Calculated properties

We ran r2SCAN meta-GGA on tetragonal Pd3HfMg2 [P4/mmm] and found that its real permittivity ε′ at 633 nm is -5.9 and its ε2 at 633 nm is 9.1. When cubic Sn12Pd4Ca [Im-3] is calculated with r2SCAN meta-GGA, the real permittivity ε′ at 633 nm is -8.9 and the ε2 at 633 nm is 30. When Rh5In4Ga [P4/mmm] is calculated with r2SCAN meta-GGA, the real permittivity ε′ at 633 nm is 0.81 and the ε2 at 633 nm is 15. When tetragonal La4Sr2Sb3O2 [I4/mmm] is calculated with r2SCAN+rVV10, the real permittivity ε′ at 633 nm is 5.4 and the ε2 at 633 nm is 3.8.